Pnma BaSi2O5(100) on F-43m CdTe(111)B was studied in r²SCAN+rVV10 with HSE06 band edges, where its VBO (BaSi2O5 relative to CdTe) equals -3.08 eV and its CBO (BaSi2O5 relative to CdTe) equals 2.31 eV. the I4/mcm TlInSe2(211)/I-42d CuGaSe2(101) heterojunction was studied in r²SCAN+rVV10 with HSE06 band edges, where its VBO (TlInSe2 relative to CuGaSe2) equals -0.125 eV and its CBO (TlInSe2 relative to CuGaSe2) equals -0.540 eV. Within r²SCAN+rVV10 with HSE06 band edges, the Pnma YF3(010)/P212121 Ag2SiO3(011) heterojunction is found to have a VBO (YF3 relative to Ag2SiO3) of -3.60 eV and a CBO (YF3 relative to Ag2SiO3) of 4.69 eV. Within r²SCAN+rVV10 with HSE06 band edges, the P21/c Ag2SiS3(001)/Pbcn AlTaO4(010) heterojunction is found to have a VBO (Ag2SiS3 relative to AlTaO4) of 1.28 eV and a CBO (Ag2SiS3 relative to AlTaO4) of -1.20 eV. the P63mc BeO(10-10)/Fd-3m Ge(111) heterojunction, fit 2 was studied in r²SCAN+rVV10 with HSE06 band edges, where its VBO (BeO relative to Ge) equals -4.54 eV and its CBO (BeO relative to Ge) equals 4.39 eV. the F-43m CdS(110)/P42/mnm GeO2(110) heterojunction was studied in r²SCAN+rVV10 with HSE06 band edges, where its VBO (CdS relative to GeO2) equals 2.30 eV and its CBO (CdS relative to GeO2) equals 0.663 eV. Within r²SCAN+rVV10 with HSE06 band edges, the P-3m1 BaMg2P2(0001)/I-42d CuPN2(100) heterojunction is found to have a VBO (BaMg2P2 relative to CuPN2) of -0.06 eV and a CBO (BaMg2P2 relative to CuPN2) of -1.59 eV. Within r²SCAN+rVV10 with HSE06 band edges, the P-6m2 GaSe(0001)/P42/mnm CoF2(100) heterojunction is found to have a VBO (GaSe relative to CoF2) of 2.44 eV and a CBO (GaSe relative to CoF2) of -0.746 eV. Within r²SCAN+rVV10 with HSE06 band edges, P63/m PrBr3(10-11) on I41/amd Mg2NF(001) (remark: 4f levels left out) is found to have a VBO (PrBr3 relative to Mg2NF) of -1.11 eV and a CBO (PrBr3 relative to Mg2NF) of -0.48 eV. the Pc Ag2ZnSiS4(010)/P63/m Si3N4(0001) heterojunction was studied in r²SCAN+rVV10 with HSE06 band edges, where its VBO (Ag2ZnSiS4 relative to Si3N4) equals 0.23 eV and its CBO (Ag2ZnSiS4 relative to Si3N4) equals -2.58 eV. Within r²SCAN+rVV10 with HSE06 band edges, the R3m GeTe(11-20)/Pnma SrZrO3(010) heterojunction is found to have a VBO (GeTe relative to SrZrO3) of 3.27 eV and a CBO (GeTe relative to SrZrO3) of -1.33 eV. Within r²SCAN+rVV10 with HSE06 band edges, P4/nmm LaOF(100) on P63/mmc YSF(10-10), fit 3 is found to have a VBO (LaOF relative to YSF) of 0.151 eV and a CBO (LaOF relative to YSF) of 3.01 eV. the I-42d CuAlSe2(110)/F-43m BeTe(110) heterojunction was studied in r²SCAN+rVV10, where its VBO (CuAlSe2 relative to BeTe) equals -0.14 eV. Within r²SCAN+rVV10 with HSE06 band edges, I41/amd ZrSiO4(100) on R-3m CuRhO2(10-14), fit 2 is found to have a VBO (ZrSiO4 relative to CuRhO2) of -1.84 eV and a CBO (ZrSiO4 relative to CuRhO2) of 2.36 eV. the Pnma Ca3AsN(001)/P42/mnm SnO2(100) heterojunction, fit 4 was studied in r²SCAN+rVV10 with HSE06 band edges, where its VBO (Ca3AsN relative to SnO2) equals 3.64 eV and its CBO (Ca3AsN relative to SnO2) equals 2.42 eV. Within r²SCAN+rVV10 with dielectric-dependent hybrid r²SCAN band edges, the I-42d MgGeAs2(001)/F-43m ZnTe(100) heterojunction (remark: not checked against measurements) is found to have a VBO (MgGeAs2 relative to ZnTe) of -0.35 eV and a CBO (MgGeAs2 relative to ZnTe) of -0.96 eV. Within r²SCAN+rVV10 with HSE06 band edges, the R-3m Ba3V2O8(0001)/P63/mmc InGaO3(0001) heterojunction is found to have a VBO (Ba3V2O8 relative to InGaO3) of 2.96 eV and a CBO (Ba3V2O8 relative to InGaO3) of 5.01 eV. the Fm-3m KF(100)/Fm-3m BaSe(100) heterojunction was studied in r²SCAN+rVV10 with HSE06 band edges, where its VBO (KF relative to BaSe) equals -4.24 eV and its CBO (KF relative to BaSe) equals 1.49 eV. the Cc Cu2GeSe3(010)/Fm-3m Na2Se(110) heterojunction was studied in r²SCAN+rVV10 with HSE06 band edges, where its VBO (Cu2GeSe3 relative to Na2Se) equals 1.43 eV and its CBO (Cu2GeSe3 relative to Na2Se) equals -1.04 eV. Within r²SCAN+rVV10 with HSE06 band edges, the P63mc InN(11-20)/Fm-3m KH(110) heterojunction is found to have a VBO (InN relative to KH) of 1.58 eV and a CBO (InN relative to KH) of -2.24 eV. Within r²SCAN+rVV10 with HSE06 band edges, Pm-3m KMgF3(100) on P41212 MgAs4(101) is found to have a VBO (KMgF3 relative to MgAs4) of -5.55 eV and a CBO (KMgF3 relative to MgAs4) of 2.85 eV. Within r²SCAN+rVV10 with HSE06 band edges, the Fm-3m GeTe(100)/Fd-3m MgRh2O4(100) heterojunction is found to have a VBO (GeTe relative to MgRh2O4) of 1.44 eV and a CBO (GeTe relative to MgRh2O4) of -1.40 eV. Within r²SCAN+rVV10 with HSE06 band edges, the Pbca HfO2(010)/I41/amd SrCu2O2(100) heterojunction is found to have a VBO (HfO2 relative to SrCu2O2) of -1.60 eV and a CBO (HfO2 relative to SrCu2O2) of 1.32 eV. Within r²SCAN+rVV10 with HSE06 band edges, the I41/amd HfSiO4(101)/F-43m AlP(110) heterojunction is found to have a VBO (HfSiO4 relative to AlP) of -2.27 eV and a CBO (HfSiO4 relative to AlP) of 2.75 eV. Within r²SCAN+rVV10 with HSE06 band edges, the Pnma Sb2Se3(100)/Pbcn CaB2O4(001) heterojunction is found to have a VBO (Sb2Se3 relative to CaB2O4) of 1.95 eV and a CBO (Sb2Se3 relative to CaB2O4) of -3.93 eV. Within r²SCAN+rVV10 with HSE06 band edges, F-43m CuI(110) on P42/mnm TiO2(110) is found to have a VBO (CuI relative to TiO2) of 2.33 eV and a CBO (CuI relative to TiO2) of 1.51 eV. Within r²SCAN+rVV10 with HSE06 band edges, the Pnma MoO3(100)/Pm-3m KMgH3(110) heterojunction is found to have a VBO (MoO3 relative to KMgH3) of 0.162 eV and a CBO (MoO3 relative to KMgH3) of -0.251 eV. the I-42m Cu2ZnGeS4(001)/Fm-3m ScN(100) heterojunction was studied in r²SCAN+rVV10 with HSE06 band edges, where its VBO (Cu2ZnGeS4 relative to ScN) equals -0.03 eV and its CBO (Cu2ZnGeS4 relative to ScN) equals 0.71 eV. Fm-3m NiO(100) on Fm-3m CaS(100) was studied in r²SCAN+rVV10 with HSE06 band edges, where its VBO (NiO relative to CaS) equals 0.34 eV and its CBO (NiO relative to CaS) equals 1.57 eV. R-3 CaSnO3(01-12) on P-4m2 InGaAs2(112) [zincblende (110)] was studied in r²SCAN+rVV10 with HSE06 band edges, where its VBO (CaSnO3 relative to InGaAs2) equals -2.92 eV and its CBO (CaSnO3 relative to InGaAs2) equals 1.32 eV. Within r²SCAN+rVV10 with HSE06 band edges, Cc Cu2GeS3(010) on C2/c Lu2SiO5(20-1) is found to have a VBO (Cu2GeS3 relative to Lu2SiO5) of 3.44 eV and a CBO (Cu2GeS3 relative to Lu2SiO5) of -1.85 eV. F-43m BeTe(110) on F-43m ZnS(110) was studied in r²SCAN+rVV10, where its VBO (BeTe relative to ZnS) equals 1.56 eV.